crystal	symmetry	system	theory	remark	result
Hf3Zr4N7	C2/m	neutral Hf vacancy (site 1 of 2), 42-atom cell	DFT-r2SCAN	-	mean outward displacement of first-shell atoms from the defect site 0.107 angstrom; maximum atomic displacement in the host lattice 0.114 angstrom
L21 Ni2MnGe	-	-	DFT-r2SCAN	-	R(450 nm) 37 %; R(550 nm) 48 %; R(633 nm) 42 %; R(650 nm) 40 %
Hg3Ga3SbAs2Te3	Cm	-	DFT-HSE06	-	calculated band gap 0.00 eV
CuIn2PS2	I-4m2	In_Cu, Δμ at the growth limit of lowest defect ΔHf	r2SCAN with HSE06 band edges	further charges may be stable	ΔEf(q = +2) with the Fermi energy at the VBM -0.82 eV; ΔEf(q = +1) with the Fermi energy at the VBM 0.11 eV; ΔEf(q = 0) with the Fermi energy at the VBM 1.08 eV
In5GaTe8	I-4	-	DFT-HSE06	doubtful: it includes the strain energy of another functional's geometry	formation energy per atom -0.32 eV/atom
RbLa2Br7	Cmmm	-	r2SCAN+rVV10	-	m*_DOS (electrons) 36 m_e; CB effective density of states at 300 K 5.4e+21 per cm³; gap to the next-higher conduction band 0.00 eV; hole mass 1.0 m_e; density-of-states mass md* for holes 2.8 m_e; effective density of states for holes at T = 300 K 1.2e+20 per cm³
AcFe2Al9	P6/mmm	-	DFT-r2SCAN	-	crystallographic density Dx 4.57 g cm⁻³; decomposition energy (negative if stable) -7 meV per atom; energy of cohesion 4.06 eV/atom; density of states at the Fermi level 0.36 per eV per atom
melt-quenched amorphous 65.3In2O3·34.7ZnO	-	-	r2SCAN+rVV10	a learned potential made the glass	Cahill minimum lattice thermal conductivity at 300 K 0.92 W/(m K); Cahill-Pohl minimum thermal conductivity at high temperature 1.0 W/(m K); longitudinal sound velocity 5.12 km s⁻¹; S-wave velocity 2.55 km s⁻¹
Li2CeF6	P-31m	-	DFT-r2SCAN	-	occupation n_5d per Ce atom 1.1; centre of gravity of the occupied Ce 5d states with respect to the top of the valence band -2.05 eV; occupation n_4f per Ce atom 0.8; centre of gravity of the occupied Ce 4f states with respect to the top of the valence band -0.91 eV; occupation n_2p per F atom 5.5; centre of gravity of the occupied F 2p states with respect to the top of the valence band -1.13 eV
IrS4	P21/c	-	DFT-HSE06	-	calculated band gap with SOC 0.00 eV
Ag5Au4	I4/mmm	-	DFT-r2SCAN	-	formation energy per atom -0.07 eV/atom
M'-yttrium tantalate	-	T = 600 K	DFT-r2SCAN	-	third-order anharmonic force in classically sampled thermal configurations as a percent of the harmonic force 20; percentage contribution of four-phonon processes to the scattering of heat-carrying phonons 9; Wigner coherence term as a percentage of total κL 15